At the at 1064 nm, PBE carried to HSE06's gap by Miller's rule level, trigonal CaOsBeH6 (P3m1) (wavelength: 1064) shows a highest phase-matchable effective SHG coefficient at 1064 nm of 6.10 pm/V, a nonlinear optical figure of merit d²/n³ for phase matching at 1064 nm of 5.84 pm²/V², a powder SHG coefficient at 1064 nm of 5.12 pm/V and a largest nonlinear optical coefficient d at 1064 nm with all waves polarised in the same direction of 7.17 pm/V.